Calculated properties

hybrid DFT (HSE06) gives the (001) surface of BaAg4As2 (P42/mnm) (4.3 Å film) a VBM depth below vacuum of 3.17 eV.

r2SCAN with the gap of HSE06, with independent particles predicts that Ta3O7F (Cmmm, #65) has a highest principal refractive index n_max (633 nm) of 2.45.